{"formula": "Li2HfO3", "sg": "C2/c", "case": "Hf vacancy", "xc": "r2SCAN with HSE06 band edges", "emission width at 300 K (electron capture at charge -3) [eV]": 0.81}
{"formula": "NbW3", "sg": "Fm-3m", "case": "(110) surface, 6.7 Å film", "xc": "r2SCAN", "surface energy [J/m2]": 3.4}
{"formula": "CsTi2OTe2", "sg": "P4/mmm", "xc": "r2SCAN+rVV10", "theoretical band gap with spin-orbit coupling [eV]": 0.00}
{"formula": "CaRh2Sn2", "sg": "I4/mmm", "xc": "r2SCAN", "states at the Fermi level per eV per atom of its element (Ca 3d)": 0.23, "states at the Fermi level per eV per atom of its element (Rh 4d)": 0.36, "states at the Fermi level per eV per atom of its element (Sn 5s)": 0.037, "states at the Fermi level per eV per atom of its element (Sn 5p)": 0.25}